With DFT (PBEsol), we obtain for Hf2TiN3 (P-3m1) a density of 11.56 g/cm³, a mean distance to the nearest neighbour of 2.191 Å, a lattice constant a of 3.126 Å, a lattice constant c of 7.581 Å and a mean distance from the Ti site to its 6 nearest neighbours of 2.164 Å.

Calculations on ordered Ge<sub>0.5</sub>Si<sub>0.5</sub>S<sub>2</sub> (I222) with r2SCAN+rVV10 yield an energy of formation of -0.55 eV per atom.